First-principles data

YbCd3O4 in No. 65 | r²SCAN | worst-axis ρ0λ: 48.6 ×10⁻¹⁶ Ω m² | spin polarization of the current: 49 %
Mg3Zn2Ga4 in No. 12 | r²SCAN | worst-axis ρ0λ: 16.3 ×10⁻¹⁶ Ω m²
Fe4Rh3Pt in Pmma | r²SCAN | worst-axis ρ0λ: 15.6 ×10⁻¹⁶ Ω m² | spin polarization of the current: 66 %
La5Rh in No. 12 | r²SCAN | worst-axis ρ0λ: 43.7 ×10⁻¹⁶ Ω m²
Ba2Ca4Rh in No. 139 | r²SCAN | worst-axis ρ0λ: 64.5 ×10⁻¹⁶ Ω m² | spin polarization of the current: -66 %
NbMo2 in No. 139 | r²SCAN | worst-axis ρ0λ: 9.78 ×10⁻¹⁶ Ω m²
AuIn in No. 62 | r²SCAN | worst-axis ρ0λ: 15.4 ×10⁻¹⁶ Ω m²
Ta2Se2S in P21/m | r²SCAN | worst-axis ρ0λ: 93.0 ×10⁻¹⁶ Ω m²
Sr3CaMg3 in Cmmm | r²SCAN | worst-axis ρ0λ: 22.2 ×10⁻¹⁶ Ω m²
W2RhB2 in No. 127 | r²SCAN | worst-axis ρ0λ: 18.7 ×10⁻¹⁶ Ω m²
Sc6TeSe3 in No. 11 | r²SCAN | worst-axis ρ0λ: 46.9 ×10⁻¹⁶ Ω m² | spin polarization of the current: 7 %
Y3Fe7Cu2 in No. 166 | r²SCAN | worst-axis ρ0λ: 19.5 ×10⁻¹⁶ Ω m² | spin polarization of the current: 64 %
Y2Ti4Co3N3 in No. 15 | r²SCAN | worst-axis ρ0λ: 37.5 ×10⁻¹⁶ Ω m²
rhodium monosilicide in No. 14 | r²SCAN | worst-axis ρ0λ: 129 ×10⁻¹⁶ Ω m²
ScTaIr6 in No. 123 | r²SCAN | worst-axis ρ0λ: 9.00 ×10⁻¹⁶ Ω m²
Sc3Co2Ga7 in No. 10 | r²SCAN | worst-axis ρ0λ: 71.3 ×10⁻¹⁶ Ω m²
MnCuGa in No. 189 | r²SCAN | worst-axis ρ0λ: 27.9 ×10⁻¹⁶ Ω m²
ScNi2Pt in No. 123 | r²SCAN | worst-axis ρ0λ: 15.1 ×10⁻¹⁶ Ω m² | spin polarization of the current: -12 %
Zr5Pb3S in No. 193 | r²SCAN | worst-axis ρ0λ: 42.9 ×10⁻¹⁶ Ω m²
Cu2AgAu2 in No. 127 | r²SCAN | worst-axis ρ0λ: 15.5 ×10⁻¹⁶ Ω m²
Pd6BP in R-3 | r²SCAN | worst-axis ρ0λ: 20.5 ×10⁻¹⁶ Ω m²
Sc7As2Te2 in No. 44 | r²SCAN | worst-axis ρ0λ: 96.6 ×10⁻¹⁶ Ω m²
CuGePSe in No. 160 | r²SCAN | worst-axis ρ0λ: 143 ×10⁻¹⁶ Ω m²
Hf4Pt3Au in No. 6 | r²SCAN | worst-axis ρ0λ: 32.1 ×10⁻¹⁶ Ω m²